| formula | space group | functional | result |
|---|---|---|---|
| AuB4Gd3 | Immm | PBE+U | cell volume V (16 atoms) 271.7 Å³ |
| MgPbPd2 | Fm-3m | PBEsol | cell volume V 279.7 Å³; number of atoms in the cell 16 |
| K3Ho2YO6 | C2/m | r²SCAN | cell volume V 380.4 Å³; number of atoms in the cell 24 |
| BaZnAl3 | I4mm | PBEsol | cell volume V 220.0 Å³; number of atoms in the cell 10 |
| Hg4Ti2Te3S | P-3m1 | r²SCAN | cell volume V 1062 Å³; number of formula units Z 4 |
| CuMn5S8 | F-43m | r²SCAN | cell volume V 1007 Å³; number of formula units Z 4 |
| Sc2RuCo | Fm-3m | PBEsol | cell volume V 243.4 Å³; number of atoms in the cell 16 |
| iron(II) telluride | P6_3/mmc | r²SCAN | cell volume V (4 atoms) 79.81 Å³ |
| AsP4Pr2V6 | I4/mmm | PBE | cell volume V (Z = 2) 442.3 Å³ |
| cubic indium nitride | - | MS2 | cell volume V 124.4 Å³; number of atoms in the cell 8 |
| HfNZr2 | C2 | PET-OMat-S (machine-learned potential) | cell volume V (Z = 4) 287.8 Å³ |
| Ga2NSb | Cm | HSE06 | cell volume V 313.3 Å³; number of formula units Z 4; volume per atom 19.58 Å³ |
| L12 LuPd3 | - | r2SCAN+D4 | cell volume V (4 atoms) 65.88 Å³ |
| NaUO3 | Pm-3m | r2SCANh | cell volume V 77.37 Å³; number of atoms in the cell 5 |
| AgGeO6Te | C2 | r²SCAN | cell volume V 214.9 Å³; number of atoms in the cell 18; volume per atom 11.94 Å³ |
| Cs2AgClF8 | Immm | r²SCAN | cell volume V 440.2 Å³; number of formula units Z 2 |
| Ba2InSbTe5 | Pnma | r²SCAN | cell volume V 1336 Å³; number of atoms in the cell 36; volume per atom 37.12 Å³ |
| Se4Sn3 | R-3m | HSE06+D3 | cell volume V (hexagonal axes, 21 atoms) 526.9 Å³ |
| wurtzite indium arsenide | - | PET-OMat-S (machine-learned potential) | cell volume V (Z = 2) 118.8 Å³; volume per atom 29.69 Å³ |
| sodium bismuth sulfide | I4_1/amd | MACE-MPA-0 (machine-learned potential) | cell volume V (16 atoms) 384.2 Å³ |
| Pb2Ru | I4/mcm | PBEsol | cell volume V 255.5 Å³; number of formula units Z 4 |
| SrSeO4 | F-43m | PBE | cell volume V 435.9 Å³; number of formula units Z 4 |
| Hg2CdSeTe2 | P3m1 | LDA | cell volume V 184.4 Å³; number of formula units Z 1 |
| GeBr4 | C2/c | rev-vdW-DF2 | cell volume V 681.0 Å³; number of formula units Z 4 |
| KBaCu | P-3m1 | r²SCAN | cell volume V 288.1 Å³; number of atoms in the cell 6; volume per atom 48.02 Å³ |
| FeNi3Zr2 | R-3m | PBEsol | cell volume V (hexagonal axes, 18 atoms) 242.7 Å³ |
| C14H24Cl2N4O10 | P-1 | r2SCAN+rVV10 | cell volume V (Z = 1) 488.2 Å³ |
| Ba3NaO6Sb | R-3c | LDA | cell volume V (hexagonal axes) 1060 Å³; number of atoms in the cell 66; volume per atom 16.06 Å³ |
| ordered Hf0.5Zr0.5O2 | P-4m2 | PBEsol | cell volume V (6 atoms) 65.80 Å³ |
| AlV5 | P4/mmm | PET-OMat-S (machine-learned potential) | cell volume V (6 atoms) 83.10 Å³ |
| AsCu2LaP | Cmcm | r²SCAN | cell volume V (Z = 4) 357.3 Å³; volume per atom 17.87 Å³ |
| AsCuSr | P6_3/mmc | TM | cell volume V (6 atoms) 130.5 Å³ |